Simulation summary

[PBEsol, with HSE06's band energies] BaCdS2 [Pnma]: acoustic-mode share of the resistance to electron transport, to the nearest 5 percent = 0.00 %, electron momentum relaxation time = 10 fs, μe (best axis, full e–ph matrix elements) = 67 cm² V⁻¹ s⁻¹, absolute value of the Seebeck coefficient S at n = 10¹⁸ cm⁻³ (n-type, same model) = 330 μV/K, electron density-of-states effective mass (HSE06) = 0.32 m₀, weighted electron mobility μ(m*_DOS/me)^(3/2) = 10 cm² V⁻¹ s⁻¹
[PBEsol, with HSE06's band energies] InSnO₃ [P3̄1m]: acoustic-mode share of the resistance to electron transport, to the nearest 5 percent = 0.00 %, electron momentum relaxation time = 30 fs, μe (best axis, full e–ph matrix elements) = 210 cm² V⁻¹ s⁻¹, absolute value of the Seebeck coefficient S at n = 10¹⁸ cm⁻³ (n-type, same model) = 270 μV/K, electron density-of-states effective mass (HSE06) = 0.25 m₀, ab-plane electron mobility μe for tetragonal, trigonal or hexagonal symmetry = 210 cm² V⁻¹ s⁻¹